When ordered Ba1.5Ca0.5SiO4 in P-3m1 is calculated with r²SCAN, the energy above hull is 0.0 meV/atom, the cohesive energy is 6.16 eV/atom and the density is 4.95 g/cm³.
When KCuP2Se5 in P21/c is calculated with r²SCAN+rVV10, the energy above hull is 0.0 meV/atom, the cohesive energy is 3.29 eV/atom and the density is 4.06 g/cm³.
When Na8PbSi6O18 in R-3m is calculated with r²SCAN, the energy above hull is 0.0 meV/atom, the cohesive energy is 5.26 eV/atom, the density is 3.46 g/cm³ and the formation energy with spin-orbit coupling is -2.505 eV/atom.
When KInGeO4 in P21/m is calculated with r²SCAN, the energy above hull is 90 meV/atom, the cohesive energy is 4.45 eV/atom and the density is 4.42 g/cm³.
We ran r²SCAN on Ag2Cu3Cl8 in P-1 and found that its energy above hull is 27 meV/atom, its cohesive energy is 2.83 eV/atom and its density is 3.94 g/cm³.
When AlPO4 in I-4 is calculated with r²SCAN, the energy above hull is 7 meV/atom, the cohesive energy is 5.91 eV/atom and the density is 2.19 g/cm³. Experiment gives AlPO4 (phase not stated) a density of 2.56 g/cm³ (296 K).
We ran r²SCAN on YPdTeO6 in P-31c and found that its energy above hull is 16 meV/atom, its cohesive energy is 4.79 eV/atom, its density is 6.03 g/cm³ and its formation energy with spin-orbit coupling is -1.720 eV/atom.
We ran r²SCAN+rVV10 on Rb4AuICl2 in P2/m and found that its energy above hull is 45 meV/atom, its cohesive energy is 2.99 eV/atom, its density is 3.86 g/cm³ and its formation energy with spin-orbit coupling is -1.568 eV/atom.
When Si2C3H6Cl4 in P-1 is calculated with r²SCAN+rVV10, the energy above hull is 28 meV/atom, the cohesive energy is 4.12 eV/atom and the density is 1.73 g/cm³.
We ran r²SCAN+rVV10 on Cs4CuO2 in C2/m and found that its energy above hull is 0.0 meV/atom, its cohesive energy is 2.89 eV/atom and its density is 3.57 g/cm³.
We ran r²SCAN+rVV10 on CsTmS2 in P63/mmc (remark: 4f levels left out) and found that its energy above hull is 0.0 meV/atom and its density is 5.51 g/cm³.
We ran r²SCAN+rVV10 on Li2BaCl4 in I-42d and found that its energy above hull is 66 meV/atom, its cohesive energy is 3.98 eV/atom and its density is 2.78 g/cm³.
We ran r²SCAN+rVV10 on FrNaBr2 in P4/nmm and found that its energy above hull is 47 meV/atom, its density is 4.45 g/cm³ and its formation energy with spin-orbit coupling is -1.847 eV/atom.
When Mo3O4(PO4)3 in P-1 is calculated with r²SCAN+U, the energy above hull is 15 meV/atom and the density is 3.52 g/cm³.
When PbAl2SiO6 in C2/c is calculated with r²SCAN, the energy above hull is 55 meV/atom, the cohesive energy is 5.96 eV/atom, the density is 4.67 g/cm³ and the formation energy with spin-orbit coupling is -2.755 eV/atom.
We ran r²SCAN+U+rVV10 on Rb4FeSbCl12 in P4/mmm and found that its energy above hull is 0.0 meV/atom, its density is 3.20 g/cm³ and its formation energy with spin-orbit coupling is -1.600 eV/atom.
We ran r²SCAN on Sr2BiAlS5 in Cmc21 and found that its energy above hull is 12 meV/atom, its cohesive energy is 4.29 eV/atom, its density is 4.28 g/cm³ and its formation energy with spin-orbit coupling is -1.559 eV/atom.
When Pb3Po2At2 in C2/m is calculated with r²SCAN+rVV10, the energy above hull is 23 meV/atom, the density is 8.58 g/cm³, the formation energy with spin-orbit coupling is -0.283 eV/atom and the states at Fermi level with spin-orbit coupling is 0.002 per eV per atom.
When Cs2LiNd(BO3)2 in Pbcm is calculated with r²SCAN (remark: 4f levels left out), the energy above hull is 0.0 meV/atom and the density is 4.77 g/cm³.
We ran r²SCAN+rVV10 on AgS2IO8 in C2/m and found that its energy above hull is 0.0 meV/atom, its cohesive energy is 3.78 eV/atom, its density is 4.29 g/cm³ and its formation energy with spin-orbit coupling is -0.987 eV/atom.
When Ba4YNp3O12 in C2/m is calculated with r²SCAN, the energy above hull is 21 meV/atom, the cohesive energy is 6.40 eV/atom, the density is 7.61 g/cm³ and the formation energy with spin-orbit coupling is -3.438 eV/atom.
We ran r²SCAN on Li3PdSc3O8 in R-3m and found that its energy above hull is 59 meV/atom, its cohesive energy is 5.58 eV/atom and its density is 4.06 g/cm³.
We ran r²SCAN on Sr2Ag2TeSF2 in P4mm and found that its energy above hull is 44 meV/atom, its cohesive energy is 4.24 eV/atom, its density is 5.88 g/cm³ and its formation energy with spin-orbit coupling is -2.199 eV/atom.
We ran r²SCAN+rVV10 on Y2SnS4 in C2/m and found that its energy above hull is 97 meV/atom, its cohesive energy is 5.28 eV/atom, its density is 3.86 g/cm³ and its formation energy with spin-orbit coupling is -1.782 eV/atom.
We ran r²SCAN+rVV10 on C20H12Br5I in P-1 and found that its energy above hull is 193 meV/atom, its cohesive energy is 4.96 eV/atom, its density is 2.46 g/cm³ and its formation energy with spin-orbit coupling is 0.065 eV/atom.
We ran r²SCAN+rVV10 on NaTl2GaI4 in P2/m and found that its energy above hull is 60 meV/atom, its cohesive energy is 2.62 eV/atom, its density is 5.55 g/cm³ and its formation energy with spin-orbit coupling is -0.732 eV/atom.
When Cs2TlRh3F12 in R-3m is calculated with r²SCAN, the energy above hull is 0.0 meV/atom, the cohesive energy is 3.84 eV/atom, the density is 5.41 g/cm³ and the formation energy with spin-orbit coupling is -2.144 eV/atom.
When Sr2MgIrO6 in I4/m is calculated with r²SCAN, the energy above hull is 0.0 meV/atom, the cohesive energy is 5.27 eV/atom, the density is 6.62 g/cm³ and the formation energy with spin-orbit coupling is -2.330 eV/atom.
We ran r²SCAN on Ba2NbO(PO4)2F in P21 and found that its energy above hull is 0.0 meV/atom, its cohesive energy is 5.97 eV/atom and its density is 4.27 g/cm³.
When CuPdP2O7 in C2/c is calculated with r²SCAN+U, the energy above hull is 0.0 meV/atom and the density is 4.26 g/cm³.
We ran r²SCAN+U on Cu2RhTeO6 in P-1 and found that its energy above hull is 111 meV/atom, its density is 6.10 g/cm³ and its formation energy with spin-orbit coupling is -0.881 eV/atom.
When SrCa2Si3O9 in P-1 is calculated with r²SCAN, the energy above hull is 2 meV/atom, the cohesive energy is 6.31 eV/atom and the density is 3.43 g/cm³.